First-principles data

r2SCAN meta-GGA gives B4 Mn2 W1 (space group Immm, No. 71) a unit cell volume (Z = 2) of 119.4 Å³ and a volume per atom of 8.530 Å³. EAM (force field) predicts that Co1 Ni1 Pd1 (space group P3m1, No. 156) has a unit cell volume of 37.65 Å³ and a number of atoms in the cell of 3. SOGGA11 gives Mo1 Pd3 (space group P6₃/mmc, No. 194) a unit cell volume (Z = 2) of 120.5 Å³. DFT (PBEsol) predicts that Mo1 N8 W1 Zn6 (space group Pm, No. 6) has a unit cell volume of 191.6 Å³ and a number of formula units Z of 1. HSE06 hybrid DFT predicts that TlCdF3 (space group R-3c) has a unit cell volume (hexagonal axes) of 522.9 Å³ and a number of formula units Z of 6. rev-vdW-DF2 predicts that F1 N1 Ti1 (space group P3m1, No. 156) has a unit cell volume (3 atoms) of 38.19 Å³. r2SCAN meta-GGA gives C2 Ce1 Ni1 (space group Cc, No. 9) a unit cell volume (Z = 4) of 210.6 Å³. PBE+U gives Hf1 O6 Pb2 Ti1 (space group R3m, No. 160) a unit cell volume (hexagonal axes) of 411.2 Å³, a number of formula units Z of 3 and a volume per atom of 13.71 Å³. r2SCAN meta-GGA predicts that Mg1 Pb1 Se1 Te1 (space group R3m, No. 160) has a unit cell volume (hexagonal axes) of 332.9 Å³, a number of atoms in the cell of 12 and a volume per atom of 27.74 Å³. DFT-LDA gives Hf1 Mg1 Rh1 Ru1 (space group F4̄3m, No. 216) a unit cell volume of 241.7 Å³, a number of formula units Z of 4 and a volume per atom of 15.10 Å³. PET-OMAD-S (machine-learned potential) gives MgGa2Se4 (space group P-42m) a unit cell volume of 173.7 Å³ and a number of atoms in the cell of 7. DFT (PBE) predicts that A7 Sb has a unit cell volume (hexagonal axes) of 189.9 Å³, a number of atoms in the cell of 6 and a volume per atom of 31.66 Å³. DFT (PBEsol) predicts that Cu1 Mo2 Rh1 (space group Pmm2, No. 25) has a unit cell volume of 55.32 Å³, a number of atoms in the cell of 4 and a volume per atom of 13.83 Å³. PET-MAD-S 1.6 (machine-learned potential) gives As1 At3 P2 Sr6 (space group C2/m, No. 12) a unit cell volume of 892.8 Å³ and a number of atoms in the cell of 24. r2SCAN+rVV10 gives SnSe (space group R3m) a unit cell volume (hexagonal axes, Z = 3) of 162.1 Å³ and a volume per atom of 27.02 Å³. DFT (PBEsol) predicts that Au1 Cs2 Sb1 (space group Cmcm, No. 63) has a unit cell volume of 644.8 Å³ and a number of formula units Z of 4.